{"compound": "Ag₂Pt", "space_group": "P3̄m1", "method": "OFR2", "volume [Å³/atom]": 16.0}
{"compound": "Hf2ZrTcO", "space_group": "P4/mmm", "method": "PBEsol", "volume [Å³/atom]": 15.8}
{"compound": "ordered BaZn₂Ga₁.₅Al₀.₅", "space_group": "P4̄m2", "method": "r²SCAN", "states at the Fermi level per eV per atom of its element (Ba 5d)": 0.61, "states at the Fermi level per eV per atom of its element (Zn 3d)": 0.014, "states at the Fermi level per eV per atom of its element (Ga 4s)": 0.041, "states at the Fermi level per eV per atom of its element (Ga 4p)": 0.59, "states at the Fermi level per eV per atom of its element (Al 3p)": 0.45}
{"compound": "NaLa(SO₄)₂·H₂O", "space_group": "P3₁21", "method": "r²SCAN", "mean Bader basin volume (Na) [Å³]": 9.0, "mean Bader basin volume (La) [Å³]": 17.5, "mean Bader basin volume (H) [Å³]": 2.1, "mean Bader basin volume (S) [Å³]": 3.5, "mean Bader basin volume (O) [Å³]": 16.1}
{"compound": "GaInMg₂Ba", "space_group": "I4mm", "method": "r²SCAN", "volume [Å³/atom]": 27.8}
{"compound": "La2ThS5", "space_group": "Pnma", "system": "at 600 K", "method": "r²SCAN", "lattice thermal conductivity [W/(m K)]": 1.3, "isotopically pure lattice thermal conductivity [W/(m K)]": 1.3, "lattice thermal conductivity in 100 nm grains [W/(m K)]": 1.1, "lattice thermal diffusivity [mm²/s]": 0.79, "isochoric heat capacity [MJ/(m³ K)]": 1.67, "heat capacity weighted anharmonic linewidth percent of frequency": 4.7}
{"compound": "Mg2Sn2As3P", "space_group": "C2", "system": "As vacancy, site 2a at 0 0.26 0", "method": "r2SCAN+rVV10 with HSE06 band edges", "zero phonon line (hole capture at charge -1) [eV]": 0.78, "relaxation energy (hole capture at charge -1) [eV]": 0.24, "mean phonon energy (hole capture at charge -1) [meV]": 16, "lower bound on the Huang Rhys factor (hole capture at charge -1)": 15.1, "classical barrier to nonradiative capture (hole capture at charge -1) [eV]": 0.29, "emission peak if radiative (hole capture at charge -1) [eV]": 0.53}
{"compound": "η2-AlCu", "method": "r²SCAN", "mean linear thermal expansion at 300 K [ppm/K]": 13.0, "mean linear thermal expansion from 300 to 1000 K [ppm/K]": 13.9, "fully quasi harmonic thermal expansion at 300 K [ppm/K]": 13.8, "mean Gruneisen parameter at 300 K": 1.74, "thermal pressure at 300 K [MPa/K]": 4.8, "zero point swelling [% of volume]": 0.65, "experiment": "linear thermal expansion coefficient = 11.9 10⁻⁶/K"}
{"compound": "CdSiSb₂", "system": "(110) film, around 9 Å in thickness, indices relative to the ordered structure's axes, outermost Sb exchanged for P", "method": "r²SCAN", "ionization potential [eV]": 5.11}
{"compound": "Fe₅BiBa₄O₁₃", "space_group": "P6₃mc", "method": "r²SCAN", "magnetic moment [μB/atom]": 0.00}
{"compound": "Pd₆HfMg", "space_group": "P4/mmm", "method": "r²SCAN", "reflectance (450 nm) [%]": 69, "reflectance (550 nm) [%]": 59, "reflectance (633 nm) [%]": 52, "reflectance (650 nm) [%]": 50}
{"compound": "ZnPd₂Sc", "space_group": "Fm3̄m", "method": "r²SCAN", "volume [Å³/atom]": 15.8}